La2RhAu (Amm2) was studied in DFT (r2SCAN) (remark: metallic, and in good metals electrons carry most of the heat), where its bulk-to-shear modulus ratio equals 3.45, its compressional wave velocity equals 3.27 km/s, its transverse acoustic velocity equals 1.50 km/s, its average sound velocity equals 1.69 km/s, its ΘD equals 170 K and its κL,min equals 0.40 W m-1 K-1.
Li3V(HPO4)(PO4)(OH) (C2/m) was studied in r2SCAN+U, where its dNN(H–O) equals 0.97 angstrom, its dNN(P–O) equals 1.51 angstrom, its dNN(Li–O) equals 1.83 angstrom and its dNN(V–O) equals 1.98 angstrom.
YRhAs (P-62m) was studied in DFT (r2SCAN), where its dip position in the reflection spectrum equals 480 nm and its reflectance at the local minimum of the reflection spectrum equals 40 %.
Ca2Mg15In2 (R-3m) was studied in DFT (r2SCAN), where its perceptual lightness L* equals 93, its CIELAB a* equals 0.00, its CIE b* equals 0.00 and its metric chroma C*ab equals 0.00.
A neutral Mo_i center in MoSn3S4Te4 (Cm) (24-atom cell, from the pure elements) was studied in hybrid DFT (HSE06) (remark: doubtful: it includes the strain energy of another functional's geometry), where its formation enthalpy equals -0.6 eV.
Within r2SCAN+rVV10, I4/mmm CaO2(001) on Pa-3 MgSe2(100) is found to have a separation work of 0.37 J m⁻², a minimum distance across the interface d_min of 3.06 angstrom and an interface dipole potential of -0.03 eV.
Bi4Sb2Se9 (P-3m1) (no spin) was studied in r2SCAN+rVV10, where its mean atomic volume equals 28 Å³ per atom.
ZnP3O9 (Cc) was studied in DFT (r2SCAN), where its first moment of the normalized zinc partial phonon density of states equals 160 cm⁻¹, its first moment of the normalized phosphorus partial phonon density of states equals 572 cm⁻¹ and its first moment of the normalized oxygen partial phonon density of states equals 501 cm⁻¹.